First-principles data

r2SCAN gives Zr2FeS4 (Cm) (at a temperature of 600 K) a 50% quantile of the κL-weighted phonon frequency distribution for a 100 nm grain size of 66 cm⁻¹ and a 90% quantile of the κL-weighted phonon frequency distribution for a 100 nm grain size of 114 cm⁻¹. r2SCAN predicts that Cd2Na3SbO6 (C2/m) (at a temperature of 300 K) has a 50% quantile of the κL-weighted phonon frequency distribution for a 100 nm grain size of 71 cm⁻¹ and a 90% quantile of the κL-weighted phonon frequency distribution for a 100 nm grain size of 187 cm⁻¹. r2SCAN+rVV10 predicts that BaYAgTe2Se (Cmcm) (at 300 K) has a 50% quantile of the κL-weighted phonon frequency distribution for a 100 nm grain size of 40 cm⁻¹ and a 90% quantile of the κL-weighted phonon frequency distribution for a 100 nm grain size of 100 cm⁻¹. r2SCAN predicts that hexagonal Gd2O2S (P-3m1) (at a temperature of 600 K) has a 50% quantile of the κL-weighted phonon frequency distribution for a 100 nm grain size of 83 cm⁻¹ and a 90% quantile of the κL-weighted phonon frequency distribution for a 100 nm grain size of 172 cm⁻¹.